Simulation summary

We ran HSE on Sr8Co3Ru (space group Pm-3m) (remark: doubtful; another spin order may be lower) and found that its net magnetic moment per f.u. is 5.58 μB. When SrNiO3 (strontium nickelate) (space group P6_322) is calculated with r²SCAN+U, the net magnetic moment per f.u. is 0.00 μB.